Simulation summary

Crystal, Symmetry, Case, Functional, Remark, net spin moment [μ_B/atom]
W5Co, Cmmm, "-2.25% [100] uniaxial strain, lateral dimensions fixed", GGA-PBEsol, -, 0.25
Nb3Ni4Ge4, Immm, -, r²SCAN, -, 0.13
AgPdF4, C2/m, -, r²SCAN, -, 0.00
Mn9Ga8S20, P3m1, -, r²SCAN, the magnetic order is undecided, 0.14
TaWO5, C2/c, -, r2SCAN+U, -, 0.00
La2AlI3, P-3m1, -, r²SCAN, the magnetic order is undecided, 0.03
FeIn2Cl8, C2/m, -, r2SCAN+U+rVV10, -, 0.00
Gd4Al4O11, Pm, -, r²SCAN, -, 0.00